Simulation summary

1. SrMo2O4 (I41/amd, No. 141): hybrid DFT (HSE06) unit cell volume (28 atoms) 367.7 Å³, volume per atom 13.13 Å³
2. NiFe (Pm-3m, No. 221): DFT (PBEsol) unit cell volume (2 atoms) 22.05 Å³, volume per atom 11.03 Å³